First-principles data

Compound & Space group & Method & L* (CIELAB colour) & a* value & b* (CIELAB color) & C* \\
\hline
Ti$_2$Co$_2$CuAl$_5$ & P4/mbm, #127 & r²SCAN & 78 & 5 & 2 & 5 \\